Simulation summary

PBEsol+DMFT predicts that a slab model of the (10$\bar{1}$0) surface of Rh$_2$In$_2$Sn (about 8 Å thick, orientation given in the ordered crystal's axes, with gallium in place of the outermost indium) has an electronic heat capacity coefficient γ of 6.940 mJ/(mol K²).

r2SCAN predicts that VRh$_5$Pt$_6$ (space group Immm) has an energy above hull of 40 meV/atom, a cohesive energy of 5.69 eV/atom, a states at Fermi level of 1.20 per eV per atom, an unenhanced Sommerfeld coefficient of 34.0 mJ/(mol K²), a density of 16.67 g/cm³ and a formation energy with spin-orbit coupling of -0.200 eV/atom.

r2SCAN+rVV10 predicts that Ba$_2$AuSe (space group Pmmn) has an energy above hull of 100 meV/atom, a cohesive energy of 4.22 eV/atom, a states at Fermi level of 0.51 per eV per atom, an unenhanced Sommerfeld coefficient of 4.80 mJ/(mol K²), a density of 6.33 g/cm³ and a formation energy with spin-orbit coupling of -1.466 eV/atom.

r2SCAN predicts that Zr3IrPd (space group Cmcm) has an energy above hull of 69 meV/atom, a cohesive energy of 6.32 eV/atom, a states at Fermi level of 0.89 per eV per atom, an unenhanced Sommerfeld coefficient of 10.50 mJ/(mol K²), a density of 9.96 g/cm³ and a formation energy with spin-orbit coupling of -0.660 eV/atom.